{"compound": "zinc-blende InP", "space_group": "F-43m, #216", "system": "-1% isotropic strain within the (110) plane", "lab value": "unstrained InP (zincblende, F-43m): band gap 1.34 eV (300 K)", "method": "HSE06 hybrid DFT", "theoretical smallest direct gap [eV]": 1.399, "energy relative to the unstrained cell [meV/atom]": 2.223, "mean in-plane stress, positive in tension [GPa]": -1.395}
{"compound": "O6Sr3W", "space_group": "C2/m, #12", "system": "+1% isotropic strain within the (010) plane", "method": "r2SCAN0", "theoretical smallest direct gap [eV]": 5.656}